DFT results

CoIr3Ge2 (space group P-6m2) was studied in DFT (PBEsol), where its conventional cell volume equals 81.32 Å³ and its number of atoms in the cell equals 6.
Within optPBE-vdW, AlNb6Pt (space group Pm-3) is found to have a unit cell volume (Z = 1) of 140.6 Å³.
Within vdW-DF2, NbWZr (space group Imma) is found to have a conventional cell volume of 248.5 Å³ and a number of formula units Z of 4.
Within DFT-LDA, Cd2ZnSeSTe (space group Imm2) is found to have a unit cell volume of 313.7 Å³, a number of atoms in the cell of 12 and a volume per atom of 26.14 Å³.
Al3GaP3Sb (space group R3m) was studied in r²SCAN+D3(BJ), where its unit cell volume (hexagonal axes) equals 532.5 Å³ and its number of formula units Z equals 3.
Within r2SCAN meta-GGA, Mn4RhTa5 (space group P4/mmm) is found to have a volume of the conventional unit cell of 144.7 Å³ and a number of formula units Z of 1.
Cd2AsCl (space group R3m) was studied in PET-OMat-S (machine-learned potential), where its unit cell volume (hexagonal axes, 12 atoms) equals 375.1 Å³.
Within r²SCAN+rVV10, Ga2Ni5Te4 (space group P-3m1) is found to have a unit cell volume (11 atoms) of 194.0 Å³.
NNiZr2 (space group Cmcm) was studied in r2SCAN meta-GGA, where its volume of the conventional unit cell (16 atoms) equals 231.5 Å³ and its volume per atom equals 14.47 Å³.
Hf5W4 (space group I4/mmm) was studied in PET-OMAD-S (machine-learned potential), where its volume of the unit cell (Z = 2) equals 334.4 Å³ and its volume per atom equals 18.58 Å³.
Within DFT (PBE), Cu2GaInO4 (space group P-3m1) is found to have a unit cell volume of 102.9 Å³, a number of formula units Z of 1 and a volume per atom of 12.86 Å³.
α-potassium acid fluoride was studied in DFT (PBEsol), where its conventional cell volume equals 213.9 Å³ and its number of formula units Z equals 4.
BaMg2Sb2 (space group P-3m1) was studied in PBE+D3(BJ), where its unit cell volume equals 157.0 Å³ and its number of formula units Z equals 1.
Within DFT-LDA, Sb4Si3 (space group P63/m) is found to have a conventional cell volume (14 atoms) of 434.4 Å³.
Within DFT (PBEsol), Al5As5GaSe (space group P1) is found to have a volume of the conventional unit cell of 220.1 Å³ and a number of formula units Z of 1.
CdCu16O24Sr7 (space group P2/m) was studied in r²SCAN+U, where its conventional cell volume equals 625.0 Å³, its number of atoms in the cell equals 48 and its volume per atom equals 13.02 Å³.
Within SevenNet-0 (machine-learned potential), FeIr2Mg (space group Fm-3m) is found to have a conventional cell volume of 225.4 Å³ and a number of formula units Z of 4.
NTa3 (space group P6322) was studied in r2SCAN meta-GGA, where its volume of the unit cell (Z = 2) equals 117.9 Å³.
Ag2O4SiZn (space group Pc) was studied in r2SCAN meta-GGA, where its volume of the unit cell (16 atoms) equals 207.5 Å³ and its volume per atom equals 12.97 Å³.
Within DFT (PBE), YB5C (space group P4mm) is found to have a conventional cell volume (7 atoms) of 66.75 Å³.
Cs3PoSTl (space group P-1) was studied in optB86b-vdW, where its volume of the unit cell (Z = 2) equals 514.9 Å³ and its volume per atom equals 42.91 Å³.
Within vdW-DF-cx, Ag9AuInSn (space group Pm) is found to have a volume of the unit cell (Z = 1) of 215.5 Å³.
Within MS2, PtAu2Cu (space group Cmmm) is found to have a conventional cell volume of 120.7 Å³ and a number of atoms in the cell of 8.
Within PET-OMat-S (machine-learned potential), TiWO5 (space group Pmn21) is found to have a unit cell volume of 190.1 Å³ and a number of formula units Z of 2.